AlW3 in Pm-3n, #223 by r2SCAN => root-mean-square Fermi velocity 5.72 10⁵ m/s, plasma frequency along a 4.64 eV, plasma frequency along b 4.64 eV, plasma frequency along c 4.64 eV